DFT results

Sr5SeS4 in C2/m, lithium substitutional on strontium (Li_Sr), crystallographic site 4i, (x, y, z) = (0.4, 0, 0.6) / r²SCAN+rVV10 with HSE06 band edges / zero-phonon line for electron capture in charge state 0 2.62 eV / lattice reorganization energy λ (e⁻ capture, initial q = 0) 0.53 eV / average phonon energy ⟨ħω⟩ for electron trapping at a defect of charge 0 21 meV / lower bound on the HR factor for electron capture at charge 0 25.1 / classical activation energy for non-radiative electron capture by a centre of charge 0 2.05 eV / peak photon energy emitted if electron capture by the 0 charge state is radiative 2.09 eV
Re6P13 in R-3 / r²SCAN / plasma frequency 1.38 eV / rms band velocity at the Fermi level 1.66 ×10⁵ m/s / ρ_0λ product 46.7 ×10⁻¹⁶ Ω m² / ħω_p,min 0.71 eV / maximum plasma frequency 2.17 eV / ρ × λ (best axis) 19.1 ×10⁻¹⁶ Ω m²
(1 1 1)-oriented Mg2PtSi2 surface in C2/m / r²SCAN / surface energy σ 1.1 J m⁻²
AgMoSbO6 in P-31c, vacant oxygen site (Va_O) / DD-RSH-CAM (remark: further charges may be stable; The perfect crystal gains by a distortion that a defect or a carrier set off in another calculation, so it is probably unstable at 0 K, and these numbers are for the undistorted form) / E(+2/+1) - E_VBM 1.15 eV / E(+1/0) - E_VBM 1.98 eV
Cu2SiSe3 in Cc / HSE06+SOC / Seebeck coefficient at zero doping and T = 900 K -386 μV K⁻¹
GaAl4N5 in I4/m / HSE06 / lattice parameter a 6.439 Å / c-axis lattice parameter 4.068 Å / D_calc 4.878 g/cm^3 / ⟨d_NN⟩ 2.008 Å / average nearest-neighbor distance around Ga (CN = 6) 2.063 Å
DyBi2O4I in P4/mmm, vacant iodine site (Va_I), at the allowed chemical potentials that minimize its formation energy / r²SCAN with HSE06 band edges / E_form at the VBM (q = +1) -1.82 eV / E_form at the VBM (q = 0) 0.35 eV
Bi3NbO7 in P-1 / r²SCAN / single-crystal elastic constant C11 156 GPa / single-crystal elastic constant C12 39.0 GPa / single-crystal elastic constant C13 50.2 GPa / single-crystal elastic constant C22 123 GPa / single-crystal elastic constant C23 69.3 GPa / single-crystal elastic constant C33 211 GPa